formula	symmetry	method	remark	aggregate compressional wave velocity V_P [km/s]	transverse elastic wave velocity in the polycrystal [km/s]	Debye characteristic temperature from elastic data [K]
CuPRu	No. 216	PET-OMat-S (machine-learned potential)	-	5.875	2.789	390.8
ordered Ba0.5Sr0.5FeN3	No. 225	r2SCAN	doubtful	6.381	3.683	527.5